Simulation summary

orthorhombic HfCaBr6 (Pmma) by SevenNet-0+D3(BJ) (machine-learned potential) -> cell volume V (Z = 2) 440.8 Å³, volume per atom 27.55 Å³